First-principles data

r²SCAN gives Ca3MgCu3 (P21/m) an energy above hull of 23 meV/atom, a cohesive energy of 2.90 eV/atom, a states at Fermi level of 0.55 per eV per atom, an unenhanced Sommerfeld coefficient of 9.10 mJ/(mol K²) and a density of 3.18 g/cm³.
r²SCAN gives Al3Sn(BO3)4 (R32) an isochoric heat capacity (50 K) of 22 J/(mol K), an isochoric heat capacity (100 K) of 84 J/(mol K), an isochoric heat capacity (200 K) of 212 J/(mol K), an isochoric heat capacity (298 K) of 296 J/(mol K), an isochoric heat capacity (600 K) of 416 J/(mol K) and an isochoric heat capacity (1000 K) of 464 J/(mol K).
PBEsol+DMFT gives Au2Cr2O7 (C2/m) an electronic heat capacity coefficient γ of 17.91 mJ/(mol K²).
r2SCAN+rVV10 predicts that C4H8ClLiO2 (P212121) has a vibrational entropy (50 K) of 22 J/(mol K), a vibrational entropy (100 K) of 61 J/(mol K), a vibrational entropy (200 K) of 122 J/(mol K), a vibrational entropy (298 K) of 174 J/(mol K), a vibrational entropy (600 K) of 309 J/(mol K) and a vibrational entropy (1000 K) of 448 J/(mol K).
GGA-PBEsol predicts that Ca4SSe3 (P4/mmm) has an entropy at 298.15 K of 266.16 J/(mol K).
r²SCAN predicts that NdZnSbO (P4/nmm) has a vibrational entropy (50 K) of 20.4 J/(mol K), a vibrational entropy (100 K) of 54.0 J/(mol K), a vibrational entropy (200 K) of 104.8 J/(mol K), a vibrational entropy (298 K) of 140.0 J/(mol K), a vibrational entropy (600 K) of 206.4 J/(mol K) and a vibrational entropy (1000 K) of 256.8 J/(mol K).
r²SCAN gives Y4Ag2GaAl (R-3m) an energy above hull of 16 meV/atom, a cohesive energy of 4.04 eV/atom, a states at Fermi level of 0.58 per eV per atom, an unenhanced Sommerfeld coefficient of 10.96 mJ/(mol K²) and a density of 5.84 g/cm³.
r²SCAN gives Y3Cu2Ga4 (C2/m) an energy above hull of 1 meV/atom, a cohesive energy of 4.14 eV/atom, a states at Fermi level of 0.41 per eV per atom, an unenhanced Sommerfeld coefficient of 8.73 mJ/(mol K²) and a density of 6.36 g/cm³.
r2SCAN+rVV10 gives amorphous Ge23Se42Te35 (remark: a learned potential made the glass) a vibrational entropy at 300 K of 5.30 k_B per atom and a zero-point energy of 24.3 meV/atom.
r²SCAN gives Fe3Pt12Al (P4/mmm) an energy above hull of 3 meV/atom, a cohesive energy of 5.76 eV/atom, a states at Fermi level of 0.69 per eV per atom, an unenhanced Sommerfeld coefficient of 26.1 mJ/(mol K²), a density of 17.94 g/cm³ and a formation energy with spin-orbit coupling of -0.382 eV/atom.
PBEsol+DMFT predicts that WRu3Al2 (P4/mmm) has an electronic heat capacity coefficient γ of 8.634 mJ/(mol K²).
r²SCAN predicts that Au5Ge (Cmmm) has an energy above hull of 88 meV/atom, a cohesive energy of 3.41 eV/atom, a states at Fermi level of 0.25 per eV per atom, an unenhanced Sommerfeld coefficient of 3.54 mJ/(mol K²), a density of 16.34 g/cm³ and a formation energy with spin-orbit coupling of 0.089 eV/atom.
In experiments on Hf (P63/mmc), the standard entropy is 10.41 cal/(mol K) (hexagonal, 298 K). r²SCAN predicts that hcp hafnium metal (Hf) (P63/mmc) has a vibrational entropy (50 K) of 6.3 J/(mol K), a vibrational entropy (100 K) of 17.9 J/(mol K), a vibrational entropy (200 K) of 33.4 J/(mol K), a vibrational entropy (298 K) of 43.0 J/(mol K), a vibrational entropy (600 K) of 60.2 J/(mol K) and a vibrational entropy (1000 K) of 72.9 J/(mol K).
PBEsol+DMFT gives ScFeC2 (Amm2) (on the lattice of ErFeC2) an electronic heat capacity coefficient γ of 13.048 mJ/(mol K²).
r²SCAN gives Sc3Mo4 (I4/mmm) an energy above hull of 35 meV/atom, a cohesive energy of 4.91 eV/atom, a states at Fermi level of 0.83 per eV per atom, an unenhanced Sommerfeld coefficient of 13.72 mJ/(mol K²) and a density of 6.59 g/cm³.
r²SCAN gives Sr3Pd2Zn9 (Immm) an energy above hull of 50 meV/atom, a cohesive energy of 2.26 eV/atom, a states at Fermi level of 0.44 per eV per atom, an unenhanced Sommerfeld coefficient of 14.6 mJ/(mol K²) and a density of 6.42 g/cm³.